Calculated properties

formula, space group, theory, remark, result
W2MoSe6, P-6m2, r2SCAN and r2SCAN+rVV10, signs depend on the cell's orientation, electronic EO coefficient r22^el 0.26 pm/V
half-Heusler TiPdSn, -, r2SCAN, signs depend on the cell's orientation, electronic EO coefficient r41^el -0.25 pm/V
Y4Al4O11, Pm, r2SCAN, signs depend on the cell's orientation, electronic EO coefficient r11^el 0.24 pm/V; electronic EO coefficient r33^el 0.54 pm/V; electronic EO coefficient r31^el -0.60 pm/V; electronic EO coefficient r51^el 1.17 pm/V; electronic EO coefficient r13^el 1.17 pm/V; electronic EO coefficient r53^el -0.56 pm/V
Ca2LaTaO6, Pc, r2SCAN, signs depend on the cell's orientation, electronic EO coefficient r23^el -0.48 pm/V; electronic EO coefficient r42^el -0.49 pm/V; electronic EO coefficient r51^el 0.37 pm/V; electronic EO coefficient r13^el 0.35 pm/V; electronic EO coefficient r11^el -0.24 pm/V; electronic EO coefficient r31^el 0.20 pm/V
ZrTiSnO6, P4_2nm, r2SCAN, signs depend on the cell's orientation, electronic EO coefficient r33^el -0.18 pm/V; electronic EO coefficient r13^el -0.49 pm/V; electronic EO coefficient r51^el -0.43 pm/V
cobalt sulfarsenide, P2_13, r2SCAN, signs depend on the cell's orientation, electronic EO coefficient r41^el 0.12 pm/V
MgGaAlSe4, I-4, r2SCAN and r2SCAN+rVV10, signs depend on the cell's orientation, electronic EO coefficient r41^el -2.28 pm/V; electronic EO coefficient r63^el -2.37 pm/V; electronic EO coefficient r13^el 0.26 pm/V; electronic EO coefficient r51^el 0.25 pm/V
BaAu2SiSe4, I222, r2SCAN and r2SCAN+rVV10, signs depend on the cell's orientation, electronic EO coefficient r41^el -1.24 pm/V; electronic EO coefficient r52^el -1.08 pm/V; electronic EO coefficient r63^el -0.99 pm/V